PET-OMat-S (machine-learned potential) predicts that Ba₂IrO₄ (space group I4/mmm, No. 139) has a unit-cell volume of 222.8 Å³ and a number of formula units Z of 2.
PBE predicts that Ta4Co2C (space group Fd-3m) has a unit-cell volume (112 atoms) of 1584 Å³ and a volume per atom of 14.14 Å³.